Simulation summary

Q: What does r2SCAN meta-GGA give for GaCa3As3 (Pnma)?
A: The total magnetic moment per atom is 0.0 μ_B/atom.

Task: estimate the r2SCAN meta-GGA result for CuSc4C2Sb (P-6m2).
Answer: total magnetic moment per atom 0.1 μ_B/atom

Task: estimate the r2SCAN meta-GGA result for AuCu4Pd15 (P4/mmm).
Answer: total magnetic moment per atom 0.0 μ_B/atom

Q: What does HSE06 hybrid DFT give for the (110) surface of TaMn4Al3 (P4/mmm) (10.6 Å film)?
A: The total magnetic moment per atom is 1.6 μ_B/atom.

Task: estimate the r2SCAN+U result for NpZnPb2O6 (P2_1/c).
Answer: total magnetic moment per atom 0.0 μ_B/atom

Task: estimate the r2SCAN meta-GGA result for Ta3B (P42/n).
Answer: total magnetic moment per atom 0.0 μ_B/atom

Q: What does r2SCAN meta-GGA give for Ni5Ba6O15 (R32) (remark: the magnetic order is undecided)?
A: The total magnetic moment per atom is 0.1 μ_B/atom.

Q: What does r2SCAN+rVV10 give for MnBa2Se3 (Cmcm)?
A: The total magnetic moment per atom is 0.0 μ_B/atom.

Q: What does r2SCAN meta-GGA give for hexagonal Mn5Si3?
A: The total magnetic moment per atom is 1.8 μ_B/atom.

Task: estimate the r2SCAN meta-GGA result for NiPd4 (R-3m).
Answer: total magnetic moment per atom 0.5 μ_B/atom

Q: What does r2SCAN+rVV10 give for VTiSe4 (C2/m)?
A: The total magnetic moment per atom is 0.2 μ_B/atom.

Q: What does r2SCAN+U+rVV10 give for CrHg3O2F6 (C2/m)?
A: The total magnetic moment per atom is 0.0 μ_B/atom.

Task: estimate the r2SCAN meta-GGA result for Gd2Ti2O7 (C2/m).
Answer: total magnetic moment per atom 0.0 μ_B/atom

Q: What does r2SCANh give for CuAcTeO6 (P312)?
A: The total magnetic moment per atom is 0.2 μ_B/atom.

Q: What does r2SCAN meta-GGA give for Ga3Cu6Y2CaSr6O21 (Cc)?
A: The total magnetic moment per atom is 0.0 μ_B/atom.

Task: estimate the r2SCAN meta-GGA result for Ni15Mn4Ge (P4/mmm).
Answer: total magnetic moment per atom 1.2 μ_B/atom